First-principles data

r²SCAN run on Na3B5O9·H2O [Pca21] finished: mean electron effective mass = 0.58 m_e
r²SCAN run on Th8O [Fm-3m] finished: density = 11.75 g/cm³, cohesive energy = 6.19 eV/atom, states at Fermi level = 0.817 per eV per atom
r²SCAN with spin–orbit coupling run on Rb2B2Se7 [C2/c] finished: valence spin splitting = 0.00 meV, valence spin splitting coefficient α = 0.00 eV Å, conduction spin splitting = 0.00 meV, conduction spin splitting coefficient α = 0.00 eV Å
r²SCAN run on La2O3 glass, P_O defect, site-averaged, E_F at the VBM, relative to black P and molecular O2 (remark: the same calculation in HSE06 failed its lab check; a learned potential made the glass) finished: formation energy (charge +1) = 2.32 eV, formation energy (charge 0) = 4.68 eV, formation energy (charge -1) = 6.26 eV
r²SCAN run on Ba3PdPt [C2/m] finished: unscreened plasma energy of free electrons = 1.94 eV, least unscreened plasma energy over polarisations = 1.63 eV, lowest plasmon = 6.36 eV, sunlight absorbed by an opaque piece = 57 %, daylight through a 10 nm film = 44 %, width of hyperbolic range = 0.00 eV
PBEsol+DMFT at 600 K with a fixed double counting, paramagnetic run on GaMn5 [Cmmm] finished: paramagnet's gap by DMFT = 0.0 eV, largest instantaneous local moment along one axis by DMFT = 3.59 μB, lasting local moment by DMFT = 3.40 μB
r²SCAN run on C5MoTi4 [P63/mmc] finished: density = 5.71 g/cm³, energy above competing phases = 0 meV/atom, cohesive energy = 7.09 eV/atom, states at Fermi level = 0.09 per eV per atom
HSE run on Ba2HfO6Sn [Fm-3m], temperature: 300 finished: lattice thermal conductivity along c at 300 K by the Boltzmann equation in HSE06 = 8.34 W/(m K)
r²SCAN+rVV10 with HSE06 band edges run on AsGeSe [Pnna], I_Se defect, optimal growth conditions for forming the defect (remark: further charges may be stable) finished: formation energy with Fermi level at valence band top (charge +1) = 0.45 eV, formation energy with Fermi level at valence band top (charge 0) = 2.06 eV, formation energy with Fermi level at valence band top (charge -1) = 3.53 eV
r²SCAN run on Co2Sn2TaV [Pm] finished: mean electron effective mass = 0.80 m_e
r²SCAN run on TbRhSi3 [I4mm] finished: absorption of a small sphere in water (400 to 700 nm) = 12 μm²/μm³, absorption of a small sphere in water (700 to 1350 nm) = 4.6 μm²/μm³
r²SCAN run on Au8Ga [I4/mmm] finished: nearest neighbours (Au–Au) = 2.85 Å, nearest neighbours (Au–Ga) = 2.88 Å